Formula & Symmetry & System & Functional & Remark & Result \\
\hline
ordered Mo$_{3}$Ge$_{0.5}$Si$_{0.5}$ & No. 200 & - & r²SCAN & - & volume 14.8 Å³/atom \\
NaSe$_{2}$Sm & No. 166 & p-type transport & r2SCAN + spin-orbit coupling & - & Seebeck coefficient at 300 K (doping 1e+18 per cm³) 518 μV/K; Seebeck coefficient at 300 K (doping 1e+19 per cm³) 328 μV/K; Seebeck coefficient at 300 K (doping 1e+20 per cm³) 173 μV/K; Seebeck coefficient at 300 K (doping 1e+21 per cm³) 49 μV/K \\
Br$_{6}$LiRbTe & No. 149 & - & WC & - & formation energy -1.10 eV/atom \\
NiIn2TiO6 & R3 & - & r2SCAN+U & - & quadrupole coupling size (Ti) 8.85 MHz; highest NQR line (Ti) 1.90 MHz \\
CHgN$_{2}$ & No. 166 & - & r²SCAN & - & electron effective mass 0.49 m_e \\
Zn3In2Se6 & R3 & interstitial H, in the growth that favours it most & r2SCAN+rVV10 with HSE06 band edges & - & formation energy with Fermi level in mid gap 1.34 eV \\
Tl3Sc3PaSe8 & R-3m & - & r2SCAN+rVV10 & - & formation energy -1.47 eV/atom \\
YZrZn3 & Cmcm & - & r²SCAN & - & interband ε2 (0.5 eV) 66; interband ε2 (0.75 eV) 51; interband ε2 (1 eV) 30; interband ε2 (1.25 eV) 22; interband ε2 (1.5 eV) 16; interband ε2 (2 eV) 11 \\
V9O17 & P-1 & +1.5% biaxial strain in the (001) plane, other dimensions held & r²SCAN & doubtful: the cells may differ in a second way, such as a distortion that only some of them made, so their differences needn't come from the stated change & mean distance to the nearest neighbour 1.858 Å; shortest distance from O to its first shell of neighbours 1.732 Å; longest distance from O to its first shell of neighbours 2.148 Å \\
BaBiO$_{6}$Pd & No. 149 & - & r²SCAN & - & density 6.220 g/cm³; mean distance to the nearest neighbour 2.068 Å; lattice constant a 5.402 Å; lattice constant c 5.797 Å; mean distance from the Bi site to its 6 nearest neighbours 2.116 Å \\
MnO$_{6}$P$_{2}$ & No. 15 & - & r2SCAN+U & - & bulk modulus 77 GPa \\
MnRu$_{2}$Si & No. 123 & - & r²SCAN & - & quadrupole coupling size (Mn) 15.3 MHz; highest NQR line (Mn) 4.59 MHz; field gradient Vzz (Si) 1.75 ×10²¹ V/m²; field gradient's asymmetry (Si) 0.00 \\
ScAu2Zn4 & P42/mnm & - & r²SCAN & - & states at the Fermi level 0.32 per eV per atom \\
CdP$_{4}$Si$_{2}$Zn & No. 82 & arsenic atom occupying a silicon lattice site, 2b lattice site, (x, y, z) = (0, 0, 0.5), growth limit where this defect forms most easily & r2SCAN with HSE06 band edges & - & formation energy with Fermi level in mid gap 1.07 eV \\
AlN & - & lithium atom occupying an aluminum lattice site neighboring a calcium atom occupying an aluminum lattice site & r²SCAN & the host may rearrange around Ca_Al–Li_Al(+2); the host may rearrange around Ca_Al–Li_Al(+1) & transition level above valence band (+2/+1) -0.35 eV \\
Cu4ZnGe & Cmcm & - & r²SCAN & - & nearest neighbours (Cu–Cu) 2.46 Å; nearest neighbours (Cu–Zn) 2.48 Å; nearest neighbours (Cu–Ge) 2.50 Å \\
F$_{2}$OPd$_{2}$ & No. 1 & - & r2SCAN shifted to the HSE06 gap & - & refractive index at long wavelengths 3.00; electronic permittivity 9.02; refractive index at 589 nm 2.38; birefringence at long wavelengths 0.622; birefringence at 589 nm 0.929; onset of direct absorption at 1 per μm 1.50 eV \\
C$_{4}$H$_{9}$CdCl$_{3}$N$_{2}$O & No. 14 & - & r2SCAN+rVV10 & - & bulk over shear modulus 2.33; longitudinal sound speed 3.30 km/s; transverse sound speed 1.73 km/s; mean sound speed 1.93 km/s; Debye temperature 252 K; minimum lattice thermal conductivity 0.72 W/(m K) \\
K$_{2}$Rb$_{2}$Sb$_{2}$Zn & No. 166 & - & r2SCAN+rVV10 shifted to the HSE06 gap & - & refractive index at long wavelengths 2.33; electronic permittivity 5.42; refractive index at 589 nm 2.96; birefringence at long wavelengths 0.568; birefringence at 589 nm 1.023; onset of direct absorption at 1 per μm 2.09 eV \\
Al$_{x}$Ga$_{1-x}$N (x = 0.875)/aluminum nitride, pseudomorphic on Al$_{0.375}$Ga$_{0.625}$N(0001) & - & - & HSE06 + spin-orbit coupling & this method failed a lab check: barrier for holes & hole barrier from the first layer into the second 0.033 eV \\
AuGa$_{2}$Ni$_{3}$ & No. 123 & - & r²SCAN & - & elastic constant (C11) 198 GPa; elastic constant (C12) 172 GPa; elastic constant (C13) 166 GPa; elastic constant (C33) 204 GPa; elastic constant (C44) 95.3 GPa; elastic constant (C66) 89.1 GPa \\
Ba$_{3}$O$_{9}$Te$_{2}$ & No. 194 & - & r²SCAN & - & percent change of axes for 1 percent of volume (a) 0.29; percent change of axes for 1 percent of volume (c) 0.42 \\
AgInLaPd & No. 160 & - & r²SCAN & - & interband ε2 (0.5 eV) 58; interband ε2 (0.75 eV) 36; interband ε2 (1 eV) 31; interband ε2 (1.25 eV) 29; interband ε2 (1.5 eV) 19; interband ε2 (2 eV) 8.6 \\
YPt5 & P6/mmm & - & r²SCAN & - & permittivity at 633 nm (ε1) -7.4; permittivity at 633 nm (ε2) 23 \\